Computed values

r2SCAN with spin–orbit coupling predicts that hole transport in monoclinic Ag2HgSnTeSe3 (Cm, #8) (remark: The undoped crystal's own electrons and holes change the coefficient by 10 μV/K or more up to 10¹⁹ per cm³ at 300 K, up to 10²⁰ at 600 K and up to 10²⁰ at 900 K, and the second set's often at heavier doping and lower temperature too. Those values, of which some even have their sign reversed, hang on the gap, and on giving electrons and holes the same relaxation time. r2SCAN can close a real gap. HSE06 gives these bands a gap of 0.23 eV) has a highest power factor normalised by the relaxation time at 300 K with a Seebeck coefficient of magnitude no less than 100 microvolts per K of 6.3 ×10¹⁰ W/(m K² s) and a highest power factor normalised by the relaxation time at 600 K with a Seebeck coefficient of magnitude no less than 100 microvolts per K of 28 ×10¹⁰ W/(m K² s).